HfO2 (Pnma) | DFT (PBEsol) | cell volume V (12 atoms): 247.2 Å³
Ba3TiZr2O9 (P-3m1) | MACE-MPA-0 (machine-learned potential) | cell volume V (15 atoms): 219.2 Å³
CaPdGa2Ge (I4mm) | GAM | cell volume V (10 atoms): 200.9 Å³
RbTe (Pbam) | r2SCAN meta-GGA | cell volume V (8 atoms): 322.8 Å³
SrCuO2 (Cmcm) | r2SCAN meta-GGA | cell volume V (Z = 4): 228.0 Å³
MoOBr4 (P1) | rVV10 | cell volume V: 155.6 Å³ | number of formula units Z: 1 | volume per atom: 25.93 Å³
Rb3CuSnO5 (P21/m) | r²SCAN+rVV10 | cell volume V: 377.0 Å³ | number of formula units Z: 2 | volume per atom: 18.85 Å³
WPb2 (P6222) | PET-MAD-S 1.6 (machine-learned potential) | cell volume V: 199.5 Å³ | number of atoms in the cell: 9
LaAuOS (Cmme) | r2SCAN meta-GGA | cell volume V: 312.6 Å³ | number of atoms in the cell: 16
Be2BAsSe2 (Cmc21) | HSE06 hybrid DFT | cell volume V (Z = 4): 381.6 Å³
Sc2Te (P4/nmm) | r2SCAN meta-GGA | cell volume V (Z = 2): 136.7 Å³ | volume per atom: 22.78 Å³
In4Al2PSb5 (P3m1) | r2SCAN meta-GGA | cell volume V: 379.0 Å³ | number of atoms in the cell: 12
MgHg4Se5 (I-4m2) | r2SCAN meta-GGA | cell volume V (20 atoms): 579.2 Å³ | volume per atom: 28.96 Å³
Ge-III | DFT (PBE) | cell volume V: 258.9 Å³ | number of atoms in the cell: 12 | volume per atom: 21.57 Å³
MnPd3Au (C2/c) | r2SCAN meta-GGA | cell volume V: 308.6 Å³ | number of formula units Z: 4
ZnGaAlAs2S (P3m1) | r2SCAN meta-GGA | cell volume V (Z = 1): 131.1 Å³ | volume per atom: 21.85 Å³
IrSiTe (P21/c) | DFT (PBEsol) | cell volume V (12 atoms): 229.3 Å³
Na2CuRhCl6 (R3) | r2SCAN meta-GGA | cell volume V (hexagonal axes, 30 atoms): 681.7 Å³
KAg2AsCl6 (R3) | r²SCAN+rVV10 | cell volume V (hexagonal axes): 769.2 Å³ | number of formula units Z: 3
Ba2CN2Cl2 (C2/m) | MACE-MPA-0 (machine-learned potential) | cell volume V: 355.9 Å³ | number of formula units Z: 2
MoP2 (P6/mmm) | DFT (PBEsol) | cell volume V: 40.61 Å³ | number of formula units Z: 1
LuRh3C (Pm-3m) | r2SCAN meta-GGA | cell volume V (5 atoms): 69.85 Å³ | volume per atom: 13.97 Å³
RbGaGeBr2Cl4 (C2) | r2SCAN meta-GGA | cell volume V (Z = 2): 572.6 Å³
1:2 ordered perovskite Ba3MgNb2O9 | r2SCAN meta-GGA | cell volume V (Z = 1): 205.8 Å³
Ag4Hg2Ge2Te3SSe4 (P1) | PET-OMat-S+D3(BJ) (machine-learned potential) | cell volume V (16 atoms): 440.0 Å³
Cu2GaGe (Fm-3m) | r2SCAN meta-GGA | cell volume V: 228.2 Å³ | number of formula units Z: 4 | volume per atom: 14.26 Å³
Cs2PdH3Cl (Amm2) | DFT (PBEsol) | cell volume V (14 atoms): 337.6 Å³
Ga2PAs (Pmn21) | PET-OMat-S (machine-learned potential) | cell volume V: 178.3 Å³ | number of atoms in the cell: 8 | volume per atom: 22.29 Å³
MnAu5Cu6 (Immm) | SevenNet-0 (machine-learned potential) | cell volume V (24 atoms): 353.5 Å³ | volume per atom: 14.73 Å³
CaNiO3 (R-3c) | DFT (PBEsol) | cell volume V (hexagonal axes, 30 atoms): 299.6 Å³ | volume per atom: 9.988 Å³
Mn2O3 (R-3) | r²SCAN+U | cell volume V (hexagonal axes, 30 atoms): 308.1 Å³
K2Ti4O9 (C2/m) | SevenNet-l3i5 (machine-learned potential) | cell volume V: 828.4 Å³ | number of formula units Z: 4